DFT results

Zr8Co3Au [C222] was studied in r²SCAN, where its ħω_p equals 2.16 eV, its vF,rms equals 1.72 ×10⁵ m/s, its λ × ρ0 equals 19.9 ×10⁻¹⁶ Ω m², its ħω_p,min equals 1.92 eV, its maximum plasma frequency equals 2.38 eV and its resistivity scaling figure of merit ρλ for the best axis equals 17.2 ×10⁻¹⁶ Ω m².
Within MS-PBEl, half-Heusler LiZnAs [F-43m] is found to have an enthalpy of formation of -0.5 eV atom⁻¹.